Computed values

| crystal | symmetry | case | functional | result | observed |
|---|---|---|---|---|---|
| GeSe2 | I-42d | -3% biaxial strain in the (110) plane | r2SCAN | lowest zone-centre optic mode frequency (negative when imaginary) 57.27 cm^-1; mean electronic dielectric constant ε_∞ 6.688; long-wavelength index of refraction (isotropic average) 2.586 | unstrained GeSe2 (phase not stated): refractive index 2.65 (at 589 nm, least principal value) |
| Zn3MgSe3Te | Pmm2 | - | PET-OMAD-S (machine-learned potential) | lowest zone-centre optic mode frequency (negative when imaginary) 45.34 cm^-1 | - |
| Ca2NI | P63/mmc | at 0.5 GPa | r2SCAN | lowest zone-centre optic mode frequency (negative when imaginary) 53.41 cm^-1; mean electronic dielectric constant ε_∞ 5.181; long-wavelength index of refraction (isotropic average) 2.276; birefringence Δn (n_e − n_o) 0.011 | - |
| CuSc3O | Pm-3m | - | LDA | lowest zone-centre optic mode frequency (negative when imaginary) 120.8 cm^-1 | - |
| HgO (mercuric oxide) | P3221 | +3% biaxial strain in the (11-20) plane | HSE06+D3(BJ) | lowest zone-centre optic mode frequency (negative when imaginary) 34.24 cm^-1 | - |
| InZnTi4N2 | P-6m2 | -2% uniaxial strain along [1-100] | PBEsol | lowest zone-centre optic mode frequency (negative when imaginary) 78.29 cm^-1 | - |
| GaIn3P3As | Amm2 | +3% biaxial strain in the (001) plane, other dimensions held | HSE06 | lowest zone-centre optic mode frequency (negative when imaginary) 58.73 cm^-1 | - |
| Al2In3P2Sb3 | R3m | - | MACE-MPA-0+D3(BJ) (machine-learned potential) | lowest zone-centre optic mode frequency (negative when imaginary) 20.68 cm^-1 | - |
| La2PdAl6 | P-3m1 | - | PBEsol | lowest zone-centre optic mode frequency (negative when imaginary) 77.76 cm^-1; basal-plane ρ_e-ph at 300 K 56.64 uOhm cm; phonon-limited resistivity along the c axis at 300 K 87.67 uOhm cm; electron-phonon interaction constant lambda 0.661; mean free path of electrons at 300 K 3.198 nm | - |
| Ni3In | Pm-3m | -1.2% uniaxial strain along [001] | HSE06 | lowest zone-centre optic mode frequency (negative when imaginary) 146.0 cm^-1 | - |
| NbTe (niobium monotelluride) | P63/mmc | - | HISS | lowest zone-centre optic mode frequency (negative when imaginary) 120.5 cm^-1 | - |
| Ga4PAsSb2 | Pmm2 | - | PBEsol | lowest zone-centre optic mode frequency (negative when imaginary) 44.82 cm^-1 | - |